- langasite-type La<sub>3</sub>Ga<sub>5</sub>GeO<sub>14</sub>: DFT-r2SCAN nearest neighbours (Ga–O) 1.80 Å, nearest neighbours (Ge–O) 1.91 Å, nearest neighbours (La–O) 2.42 Å
- hexagonal CrIrGa (No. 189): DFT-r2SCAN shear modulus 86 GPa, Young's modulus 223 GPa
- tetragonal HfRuPtAl (No. 119): DFT-r2SCAN colour CIELAB (L*) 75, colour CIELAB (a*) 2, colour CIELAB (b*) 4, colour CIELAB (C*) 4
- tetragonal TiAu<sub>2</sub> (No. 139), Pt<sub>Au</sub> defect, site fraction 1/18: DFT-r2SCAN lattice constant a 3.432 Å, lattice constant c 8.541 Å, mean distance from the doped site to its 10 nearest neighbours 2.801 Å, change in volume per atom -0.620 %
- rhombohedral LaMgIn<sub>4</sub>O<sub>8</sub> (No. 160): DFT-r2SCAN wavelength (dip in reflectance) 620 nm, reflectance (dip in reflectance) 4 %
- monoclinic BiRe<sub>2</sub>O<sub>6</sub> (No. 15): r2SCAN + SOC (remark: The undoped crystal's own electrons and holes change the coefficient by 10 μV/K or more up to 10²¹ per cm³ at 300 K, up to 10²¹ at 600 K and up to 10²¹ at 900 K, and the second set's often at heavier doping and lower temperature too. Those values, of which some even have their sign reversed, hang on the overlap, and on giving electrons and holes the same relaxation time. r2SCAN can close a real gap. HSE06 gives these bands no gap) undoped conductivity over relaxation time (best conducting, 300 K) 130 ×10¹⁸ per Ω m s, undoped conductivity over relaxation time (best conducting, 600 K) 120 ×10¹⁸ per Ω m s, undoped conductivity over relaxation time (best conducting, 900 K) 110 ×10¹⁸ per Ω m s, undoped conductivity over relaxation time (second, 300 K) 120 ×10¹⁸ per Ω m s, undoped conductivity over relaxation time (second, 600 K) 120 ×10¹⁸ per Ω m s, undoped conductivity over relaxation time (second, 900 K) 110 ×10¹⁸ per Ω m s
- Ga3O3N (Pm): DFT-r2SCAN energy above hull 71 meV/atom, cohesive energy 4.72 eV/atom, density 5.01 g/cm³
- Sr3TeSe2 (Immm), electrons: r2SCAN + SOC highest power factor over relaxation time (300 K) 10 ×10¹⁰ W/(m K² s), highest power factor over relaxation time (600 K) 27 ×10¹⁰ W/(m K² s), highest power factor over relaxation time (900 K) 47 ×10¹⁰ W/(m K² s)